Calculated properties

Sc$_2$CuSi (I4$_1$md) / r2SCAN+rVV10 / average vacancy-set energy 2.04 eV